Simulation summary

| crystal | symmetry | method | remark | result |
|---|---|---|---|---|
| NbReSe$_2$Te$_2$ | #156 | PBE+D3(BJ) | - | magnetic moment 0.11 μB/formula unit |
| Lu$_3$Bi(BO$_3$)$_4$ | #146 | r2SCAN | - | net magnetic moment per formula unit 0.00 μB |
| BiFeSbO6 | P-3 | r2SCAN+U | - | magnetic moment 0.00 μB/formula unit |
| Na3BO3 | P-1 | PBEsol | - | net moment per formula unit 0.00 μB |
| Mn$_5$Ni | #194 | r2SCAN | doubtful; another spin order may be lower | total magnetic moment per formula unit 4.17 μB |
| ScZn$_2$Ga | #123 | r2SCAN | - | total magnetic moment 0.00 μB per formula unit |
| LiNiNO4 | Pnma | PBE+U | another spin order may be lower | total spin moment 2.00 μB/formula unit |
| LaPdMnGe$_2$ | #119 | BEEF-vdW | - | magnetic moment per formula unit 3.89 μB |
| YBiCr$_2$O$_6$ | #146 | BLYP | other calculations of this phase find no net moment | total magnetic moment 6.0 μB per formula unit |
| Sb$_2$RuFeO$_6$ | #8 | LAK | another spin order may be lower | total spin moment per formula unit 6.0 μB |
| Ba$_3$SiO | #176 | r2SCAN | - | net magnetic moment per formula unit 0.00 μB |
| FePt$_4$Co$_3$ | #115 | PBE | another spin order may be lower | net moment 9.35 μB/formula unit |
| CaPtTeO$_6$ | #149 | r2SCAN | - | total magnetic moment 0.00 μB/formula unit |
| LaSe$_2$F | #74 | r2SCAN+rVV10 | - | total spin moment 0.00 μB/formula unit |
| trirutile LiV$_2$F$_6$ | - | PBE | - | net magnetic moment 5.00 μB per formula unit |
| K$_{23}$In(CN$_2$)$_{12}$ | #8 | B3LYP | - | total magnetic moment 0.00 μB/formula unit |
| NiVO$_4$ | #2 | r2SCAN+U | - | total magnetic moment per formula unit 0.00 μB |
| Rb$_2$Fe$_4$Zn$_2$O$_7$ | #136 | PBE+U | - | magnetic moment 0.00 μB/formula unit |
| LiLaOS | #129 | r2SCANh | - | total spin moment 0.00 μB per formula unit |
| Y$_5$AgCdBi | #69 | r2SCAN | - | total magnetic moment per formula unit 0.00 μB |
| HfTiRu$_2$ | #225 | r2SCAN | - | total spin moment 0.00 μB per formula unit |
| LiCa$_7$Y$_2$BiS$_4$F$_{16}$ | #107 | r2SCAN+rVV10 | - | total spin moment per formula unit 0.00 μB |
| Zn$_3$TeO$_4$F$_4$ | #10 | r2SCAN+rVV10 | - | magnetic moment 0.00 μB/formula unit |
| Ni$_3$SO$_6$ | #146 | HSE06 | not the ground state | magnetic moment per formula unit 6.0 μB |
| Ca$_2$LaF$_7$ | #139 | r2SCAN | - | magnetic moment 0.00 μB per formula unit |
| Co$_3$FeSe$_4$S$_4$ | #12 | rVV10 | another spin order may be lower | net moment per formula unit 1.45 μB |
| Rb$_3$As$_7$ | #8 | r2SCAN+rVV10 | - | net moment 0.00 μB/formula unit |
| K$_3$CrO$_4$ | #121 | LDA+U | other calculations of this phase find no net moment | net moment 1.00 μB/formula unit |
| Y$_5$Ir$_2$Pb | #140 | r2SCAN | - | net magnetic moment 0.42 μB per formula unit |
| MnCo$_2$Al | #123 | PBEsol | other calculations of this phase find no net moment | net magnetic moment 4.04 μB/formula unit |
| Mo2Sb3BO12 | C2/c | r2SCAN | - | magnetic moment 0.00 μB/formula unit |
| K$_2$Hf$_4$Zr$_2$C$_3$O$_6$ | #12 | r2SCAN | - | magnetic moment 0.00 μB/formula unit |